{"compound": "GaGeSe", "space_group": "R-3m", "method": "r2SCAN+rVV10", "ratio of bulk modulus to shear modulus": 1.60, "compressional wave velocity [km/s]": 3.73, "transverse sound velocity [km/s]": 2.18, "mean sound velocity v_m [km/s]": 2.41, "θ_Debye [K]": 249, "amorphous limit of the lattice thermal conductivity [W/(m K)]": 0.54}
{"compound": "Al2S3", "space_group": "R-3", "method": "DFT-r2SCAN", "static k value": 13.9}